Computed values

monoclinic NaEuP4O12 in #14 was studied in r²SCAN shifted to the HSE06 gap, where its refractive index at 589 nm (along b) equals 1.58, its refractive index at 589 nm (along a) equals 1.59 and its refractive index at 589 nm (perpendicular to the ab plane) equals 1.62.
Within r²SCAN+rVV10 shifted to the HSE06 gap, rhombohedral tin diselenide in #166 is found to have a refractive index at 589 nm (across c) of 3.33 and a refractive index at 589 nm (along c) of 3.17. In experiments on SnSe2 (P-3m1), the refractive index is 3.26 (in the basal plane) and the refractive index is 2.88 (along c).
Within r²SCAN shifted to the HSE06 gap, monoclinic Ba(O2)3 in #15 is found to have a refractive index at 589 nm (along b) of 0.94, a refractive index at 589 nm (at 36° from a) of 1.11 and a refractive index at 589 nm (at 33° from c) of 1.50.
Within r²SCAN shifted to the HSE06 gap, triclinic KLi4NbO5 in #2 is found to have a refractive index at 589 nm (at 33° from c) of 1.84, a refractive index at 589 nm (at 57° from b) of 1.87 and a refractive index at 589 nm (at 15° from a) of 1.89.
hexagonal Er3BeCrS7 in #173 was studied in r²SCAN shifted to the HSE06 gap, where its refractive index at 589 nm (across c) equals 2.87 and its refractive index at 589 nm (along c) equals 3.06.
Within r²SCAN+rVV10 shifted to the HSE06 gap, trigonal CsPbYCl6 in #149 is found to have a refractive index at 589 nm (across c) of 1.76 and a refractive index at 589 nm (along c) of 1.72.
Within r²SCAN shifted to the HSE06 gap, monoclinic Cs4NaHf3H2F19 in #11 is found to have a refractive index at 589 nm (at 18° from a) of 1.48, a refractive index at 589 nm (along b) of 1.49 and a refractive index at 589 nm (at 38° from c) of 1.49.
orthorhombic Pu(HF2)F2 in #63 was studied in r²SCAN shifted to the HSE06 gap, where its refractive index at 589 nm (along a) equals 1.52, its refractive index at 589 nm (along b) equals 1.52 and its refractive index at 589 nm (along c) equals 1.51.
orthorhombic POCl3 in #62 was studied in r²SCAN+rVV10 shifted to the HSE06 gap, where its refractive index at 589 nm (along a) equals 1.68, its refractive index at 589 nm (along b) equals 1.74 and its refractive index at 589 nm (along c) equals 1.72.
Ba2CaBi2 in Cmc21 was studied in r²SCAN+rVV10 shifted to the HSE06 gap, where its refractive index at 589 nm (along a) equals 3.72, its refractive index at 589 nm (along b) equals 3.87 and its refractive index at 589 nm (along c) equals 4.05.
Within r²SCAN shifted to the HSE06 gap, monoclinic Ba3CuTa2O9 in #12 is found to have a refractive index at 589 nm (at 30° from c) of 2.02, a refractive index at 589 nm (along b) of 2.03 and a refractive index at 589 nm (at 33° from a) of 2.06.
monoclinic TbYO2(O2) in #8 was studied in r²SCAN shifted to the HSE06 gap, where its refractive index at 589 nm (along b) equals 1.90, its refractive index at 589 nm (at 40° from c) equals 1.90 and its refractive index at 589 nm (at 32° from a) equals 2.05.
Within r²SCAN shifted to the HSE06 gap, tetragonal CuGaSiSe4 in #82 is found to have a refractive index at 589 nm (across c) of 2.88 and a refractive index at 589 nm (along c) of 2.86.
monoclinic C8H12Li2N2O13 in #11 was studied in r²SCAN+rVV10 shifted to the HSE06 gap, where its refractive index at 589 nm (at 28° from a) equals 1.47, its refractive index at 589 nm (along b) equals 1.80 and its refractive index at 589 nm (at 38° from c) equals 1.83.
Within r²SCAN+U shifted to the HSE06 gap, monoclinic manganese pyrovanadate in #14 is found to have a refractive index at 589 nm (at 17° from c) of 2.39, a refractive index at 589 nm (along b) of 2.40 and a refractive index at 589 nm (at 24° from a) of 2.52.
monoclinic MoO2ICl in #9 was studied in r²SCAN+rVV10 shifted to the HSE06 gap, where its refractive index at 589 nm (along c) equals 1.16, its refractive index at 589 nm (perpendicular to the bc plane) equals 2.90 and its refractive index at 589 nm (along b) equals 2.78.
Within r²SCAN shifted to the HSE06 gap, monoclinic PbHg2O4 in #12 is found to have a refractive index at 589 nm (along b) of 2.46, a refractive index at 589 nm (nearly perpendicular to the ab plane) of 2.55 and a refractive index at 589 nm (at 9° from a) of 2.77.
Within r²SCAN shifted to the HSE06 gap, trigonal YCu2InO4 in #164 is found to have a refractive index at 589 nm (across c) of 2.18 and a refractive index at 589 nm (along c) of 2.00.
orthorhombic CaY2H8 in #71 was studied in r²SCAN shifted to the HSE06 gap, where its refractive index at 589 nm (along a) equals 3.11, its refractive index at 589 nm (along b) equals 3.17 and its refractive index at 589 nm (along c) equals 2.72.
rhombohedral LiNpNSe in #166 was studied in r²SCAN shifted to the HSE06 gap, where its refractive index at 589 nm (across c) equals 3.80 and its refractive index at 589 nm (along c) equals 2.93.
Li5NbO5 in C2/c was studied in r²SCAN shifted to the HSE06 gap, where its refractive index at 589 nm (along b) equals 1.81, its refractive index at 589 nm (along a) equals 1.85 and its refractive index at 589 nm (perpendicular to the ab plane) equals 1.86.
Within r²SCAN shifted to the HSE06 gap, orthorhombic Cs4RbNp3O12 in #71 is found to have a refractive index at 589 nm (along a) of 1.99, a refractive index at 589 nm (along b) of 1.96 and a refractive index at 589 nm (along c) of 1.95.
Within r²SCAN+U shifted to the HSE06 gap, trigonal K2Mn(PO4)2 in #147 is found to have a refractive index at 589 nm (across c) of 1.86 and a refractive index at 589 nm (along c) of 1.85.
triclinic LiFeBO3 in #1 was studied in r²SCAN+U shifted to the HSE06 gap, where its refractive index at 589 nm (nearly perpendicular to the bc plane) equals 1.75, its refractive index at 589 nm (at 7° from b) equals 1.79 and its refractive index at 589 nm (nearly perpendicular to the ab plane) equals 1.79.